DFT results

* V$_{4}$RhPtB$_{4}$ (Pmmm): r²SCAN unit cell volume (Z = 1) 101.8 Å³
* W3O8 (Cmmm): r2SCAN+U+rVV10 unit cell volume 591.8 Å³, number of formula units Z 4, volume per atom 13.45 Å³
* Nb2GeC MAX phase (P63/mmc): r²SCAN unit cell volume 114.8 Å³, number of formula units Z 2
* Sr4ZrSn5O16 (Cm): r2SCANh unit cell volume (52 atoms) 803.9 Å³, volume per atom 15.46 Å³